Simulation summary

Q: What does hybrid DFT (HSE06) give for Si₃C (space group C2/m, No. 12) ((001) plane strained biaxially by -1.5%)?
A: The V/N is 14.6 Å3/atom.

Task: estimate the r²SCAN+rVV10 result for GaPBr (space group R3̄m, No. 166).
Answer: VB1–VB2 splitting 0.00 eV